La3Cd2 [No. 139] by AM05 => unit cell volume 298.0 Å³, number of atoms in the cell 10